First-principles data

## WCuO₃F₂ (space group P2₁/m, No. 11)
constrained RPA (on r²SCAN's bands without spin) results
energy needed to transfer an electron from one ion to another, normalized by its orbitals' broadening from hopping: 9.02
U/W for the frontier d manifold in the constrained random-phase approximation: 6.78
U_cRPA (frontier d bands): 3.7 eV